Computed values

O6 S1 Sb2 in P2₁2₁2
functional: r2SCAN+rVV10
b-axis hole effective mass: 1.6 m₀
m*_h,a: 2.5 m₀
hole effective mass along c: 5.1 m₀

C1 N2 Sc6 (001) surface in C2/m, top layer half a layer of N, then Sc, Sc and C
functional: r2SCAN meta-GGA
work function φ: 3.32 eV

O6 Pd2 Pt1 Zn1 in Cmmm, hole-type charge carriers
functional: r2SCAN + SOC
remark: The undoped crystal's own electrons and holes change the coefficient by 10 μV/K or more up to 10²⁰ per cm³ at 300 K, up to 10²¹ at 600 K and up to 10²¹ at 900 K, and the second set's often at heavier doping and lower temperature too. Those values hang on the overlap, and on giving electrons and holes the same relaxation time. r2SCAN can close a real gap
(PF/τ)_max (300 K): 26 ×10¹⁰ W/(m K² s)
(PF/τ)_max (600 K): 36 ×10¹⁰ W/(m K² s)
(PF/τ)_max (900 K): 36 ×10¹⁰ W/(m K² s)

Ni2CrSe4 in Imma
functional: r2SCAN meta-GGA
G-modulus: 33 GPa
Young modulus: 85 GPa

Bi1 Cl6 Cs1 V1 in P312
functional: r2SCAN+U+rVV10
μ_0M_s: 0.12 T

Al8 Cu3 La3 in Immm
functional: r2SCAN meta-GGA
orbital-resolved DOS at E_F for La 5d (eV⁻¹ per La atom): 0.97
orbital-resolved DOS at E_F for La 4f (eV⁻¹ per La atom): 0.047
orbital-resolved DOS at E_F for Cu 3d (eV⁻¹ per Cu atom): 0.11
orbital-resolved DOS at E_F for Al 3p (eV⁻¹ per Al atom): 0.23

silver fluoroborate in Pnma
functional: r2SCAN meta-GGA
Δa/a (%) per 1% ΔV/V: 0.24
per cent change in b-axis length for a unit-cell volume change of 1 per cent: 0.42
percent change in lattice parameter c per 1% change in volume: 0.34

Ni1 Pd2 Si4 Zr1 in Pm, +1.5% isotropic strain within the (100) plane
functional: MACE-MPA-0 (machine-learned potential)
strain energy per atom: 4.220 meV atom⁻¹
⟨σ_∥⟩ (tension positive): 3.038 GPa

Cu2 Pd2 Ta1 in C2/m
functional: r2SCAN meta-GGA
average Bader charge of Ta: 1.48 e
average Bader charge of Pd: -0.62 e
average Bader charge of Cu: -0.11 e

Bi1 Cs1 F6 K1 Rb1 in R3
functional: SevenNet-l3i5 (machine-learned potential)
volume per atom: 22.5 Å³ per atom

Ni2MnPtO8 in P2/m
functional: r2SCAN+U
G-modulus: 88.1 GPa
Young modulus: 220 GPa
Poisson coefficient: 0.25
density ρ: 7.14 g cm⁻³
B: 135 GPa
universal anisotropy factor A_U: 1.4

spinel magnesium gallate in Fd3̄m, V_O (q = 0), under oxygen-rich conditions
functional: HSE06 hybrid DFT
ΔE_f: 5.69 eV

Cu1 Ga6 Ru5 in Immm
functional: r2SCAN meta-GGA
perceptual lightness L*: 75
a* coordinate in CIELAB color space: 1
b* value: 4
CIELAB chroma C*: 5

strontium hafnate in Cmcm, -1.5% isotropic strain within the (010) plane
functional: MACE-MPA-0 (machine-learned potential)
strain energy per atom: 5.254 meV atom⁻¹
⟨σ_∥⟩ (tension positive): -3.841 GPa

B1 Li1 S4 Zn2 in Pmc2₁
functional: a calculation of effective masses (r2SCAN on HSE06's structure, without spin-orbit coupling)
splitting between the top two valence bands at the VBM: 0.04 eV

Lu2 O7 V2 in P1̄, double counting: following, bands: pbesol, kelvin: 600
functional: PBEsol+DMFT at 600 K
magnetic-ion character at the poorer band edge in DMFT, set to 0 if gapless or if a wide band determines the gap: 11 %